First-principles data

Formula; Space group; Case; Method; Remark; Energy of defect formation with the Fermi level at the gap centre [eV]
SnAl4O7; Pmn21; N substituting for O, site 4b at 0.22 0.36 0.17, in the growth that favours it most; r2SCAN with HSE06 band edges; further charges may be stable; 2.49
CuCaN; P42/mmc; Cu-site vacancy, in the growth that favours it most; r2SCAN with HSE06 band edges; -; 1.47
1T-ZrS2; P-3m1; Nd substituting for Zr, in the growth that favours it most; r2SCAN+rVV10 with HSE06 band edges; further charges may be stable; 1.79
AgZn2GaO4; I-42m; Ni on Zn's site, in equilibrium with the phases into which the crystal would decompose; r2SCAN with HSE06 band edges; further charges may be stable; 0.85
SrBa2O3; Immm; Ba-site vacancy, in the growth that favours it most; r2SCAN with HSE06 band edges; -; 0.45
Al2Cu2Te3S; C2; Te-site vacancy, site 2a at 0 0.73 0, in the growth that favours it most; r2SCAN+rVV10 with HSE06 band edges; further charges may be stable; 2.79
ZnTe; -; N substituting for Te, in the growth that favours it most; r2SCAN+rVV10 with HSE06 band edges; -; 1.56
PdGeS3; C2/m; Ge-on-S antisite, site 4i at 0.42 0 0.71, in the growth that favours it most; r2SCAN+rVV10 with HSE06 band edges; further charges may be stable; 2.42
Mg2SiSe4; Pnma; Se vacancy, site 8d at 0.17 0.52 0.25, in the growth that favours it most; r2SCAN with HSE06 band edges; further charges may be stable; 2.02
MgSiP2; Pna21; P-site vacancy, site 4a at 0.1 0.15 0.4, in the growth that favours it most; r2SCAN with HSE06 band edges; further charges may be stable; 2.83
GaS; P-6m2; F substituting for S, site 2i at 2/3 1/3 0.15, in the growth that favours it most; r2SCAN+rVV10 with HSE06 band edges; -; 1.74
InScSe2; R3m; In-site vacancy, in the growth that favours it most; r2SCAN+rVV10 with HSE06 band edges; -; -0.20
Sc4Ba3O9; R-3m; Ba-site vacancy, site 6c at 0 0 0.42, in the growth that favours it most; r2SCAN with HSE06 band edges; -; -0.25
MoO3; Pna21; Cl substituting for O, site 4a at 0.25 0.27 0.04, in the growth that favours it most; r2SCAN with HSE06 band edges; further charges may be stable; 0.52
Nb7TaLi8O24; R3; Li-site vacancy, site 3a at 0 0 0, in the growth that favours it most; r2SCAN with HSE06 band edges; -; 0.69
alpha-quartz SiO2; P3221; B on Si's site, in the growth that favours it most; r2SCAN with HSE06 band edges; further charges may be stable; 0.70
LuSeO3F; P21/m; N substituting for O, site 2e at 0.08 0.25 0.47, in the growth that favours it most; r2SCAN with HSE06 band edges; -; 3.91
AlAg2BSe4; I-4; Si substituting for Al, in the growth that favours it most; r2SCAN with HSE06 band edges; -; 1.34
perovskite MgKF3; Pm-3m; Mg self-interstitial, in the growth that favours it most; r2SCAN with HSE06 band edges; further charges may be stable; 1.07
Sc2GeSe4; Fd-3m; Se vacancy, in the growth that favours it most; r2SCAN+rVV10 with HSE06 band edges; -; 3.00
Sc3YO6; P21/m; O self-interstitial, in the growth that favours it most; r2SCAN with HSE06 band edges; further charges may be stable; 2.74
hexagonal La2O3; P-3m1; Pr on La's site, in the growth that favours it most; r2SCAN with HSE06 band edges; further charges may be stable; -0.01
K2Si2O5; Cc; B on Si's site, site 4a at 0.34 0.48 0.64, in the growth that favours it most; r2SCAN with HSE06 band edges; -; 0.80
wurtsalt ZnZrN2; P3m1; Al on Zr's site, in equilibrium with the phases into which the crystal would decompose; r2SCAN with HSE06 band edges; -; 1.59
RuAsSe; P21; I on Se's site, site 2a at 0.35 0.88 0.88, in the growth that favours it most; r2SCAN with HSE06 band edges; further charges may be stable; 1.85
SnCdAsP; I212121; As-site vacancy, in the growth that favours it most; r2SCAN+rVV10 with HSE06 band edges; -; 1.40
hexagonal CdSe; -; In substituting for Cd, in the growth that favours it most; r2SCAN+rVV10 with HSE06 band edges; further charges may be stable; -0.44
Ga3InN4; Cm; N-on-In antisite, in equilibrium with the phases into which the crystal would decompose; r2SCAN with HSE06 band edges; -; 5.75
BaSi2O5; Pnma; P on Si's site, in the growth that favours it most; r2SCAN with HSE06 band edges; -; 0.60
K2Na4Be2O5; P42/mnm; K on Na's site, site 4d at 0 0.5 0.25, in the growth that favours it most; r2SCAN with HSE06 band edges; -; 0.26
Al4CdSb4S; R3m; Si substituting for Al, site 3a at 0 0 0.6, in the growth that favours it most; r2SCAN+rVV10 with HSE06 band edges; -; 0.74
4H-SiC; P63mc; Hf substituting for Si, site 2a at 0 0 0, in the growth that favours it most; r2SCAN with HSE06 band edges; -; 3.04